Simulation summary

When p-type carriers in YCuZnAs₂ in P3m1 is calculated with HSE06+SOC, the highest power factor over relaxation time (300 K) is 5.1 ×10¹⁰ W/(m K² s), the highest power factor over relaxation time (600 K) is 18 ×10¹⁰ W/(m K² s) and the highest power factor over relaxation time (900 K) is 37 ×10¹⁰ W/(m K² s).